First-principles data

Compound, Symmetry, System, Functional, Remark, Excess energy per unit surface area vs. the bulk and free H₂ molecules [J/m2]
monoclinic SnGeSi₄(0 1 0) surface, "Cm, #8", "8.0 Å film, hydrogen-capped", GGA-PBEsol, -, 0.224
hexagonal-diamond germanium(10-11) surface, "P6₃/mmc, #194", "7.8 Å film, hydrogen-capped", DFT-LDA, doubtful: it includes the strain energy of another functional's geometry, 0.191
2H-carborundum(10-10) surface, "P6₃mc, #186", "8.0 Å film, hydrogen-capped", rev-vdW-DF2, doubtful: it includes the strain energy of another functional's geometry, 0.201
hexagonal diamond Sn, P63/mmc, "(10-11) surface, 8.8 Å film, hydrogen-capped", r2SCAN meta-GGA, doubtful: it includes the strain energy of another functional's geometry, 0.508